Computed values

Q: What does r2SCAN give for monoclinic Ba6Pd2N (space group P21/c)?
A: The E above hull is 49 meV per atom, the atomisation energy per atom is 3.25 eV per atom, the D(EF) is 0.73 per eV per atom, the bare Sommerfeld coefficient is 15.57 mJ/(mol K²) and the D_calc is 5.14 g cm⁻³.

Task: estimate the r2SCAN result for tetragonal LaAu2InGe (space group P4/nmm).
Answer: E above hull 0.0 meV per atom, atomisation energy per atom 4.13 eV per atom, D(EF) 0.34 per eV per atom, bare Sommerfeld coefficient 4.00 mJ/(mol K²), D_calc 10.71 g cm⁻³ and heat of formation with spin-orbit effects included -0.742 eV per atom

Q: What does r2SCAN give for tetragonal CaCu4Al8 (space group I4/mmm)?
A: The E above hull is 0.0 meV per atom, the atomisation energy per atom is 3.86 eV per atom, the D(EF) is 0.20 per eV per atom, the bare Sommerfeld coefficient is 6.1 mJ/(mol K²) and the D_calc is 4.32 g cm⁻³.

Q: What does r2SCAN+rVV10 give for rhombohedral AuRhTe2 (space group R-3m)?
A: The E above hull is 136 meV per atom, the atomisation energy per atom is 3.88 eV per atom, the D(EF) is 0.15 per eV per atom, the bare Sommerfeld coefficient is 1.44 mJ/(mol K²), the D_calc is 8.69 g cm⁻³ and the heat of formation with spin-orbit effects included is -0.202 eV per atom.

Q: What does r2SCAN give for monoclinic Y4Cu2S (space group C2/m)?
A: The E above hull is 39 meV per atom, the atomisation energy per atom is 4.65 eV per atom, the D(EF) is 0.62 per eV per atom, the bare Sommerfeld coefficient is 10.22 mJ/(mol K²) and the D_calc is 5.15 g cm⁻³.

Q: What does r2SCAN+rVV10 give for monoclinic AgZnBi (space group C2/m)?
A: The E above hull is 116 meV per atom, the atomisation energy per atom is 2.39 eV per atom, the D(EF) is 0.24 per eV per atom, the bare Sommerfeld coefficient is 1.71 mJ/(mol K²), the D_calc is 9.53 g cm⁻³ and the heat of formation with spin-orbit effects included is 0.098 eV per atom.

Task: estimate the r2SCAN result for orthorhombic Ti5NbRh6 (space group Immm).
Answer: E above hull 0.0 meV per atom, atomisation energy per atom 6.00 eV per atom, D(EF) 0.51 per eV per atom, bare Sommerfeld coefficient 14.3 mJ/(mol K²) and D_calc 8.87 g cm⁻³

Q: What does r2SCAN give for tetragonal HfIrAu (space group I4mm)?
A: The E above hull is 99 meV per atom, the atomisation energy per atom is 6.30 eV per atom, the D(EF) is 0.44 per eV per atom, the bare Sommerfeld coefficient is 3.09 mJ/(mol K²), the D_calc is 17.99 g cm⁻³ and the heat of formation with spin-orbit effects included is -0.679 eV per atom.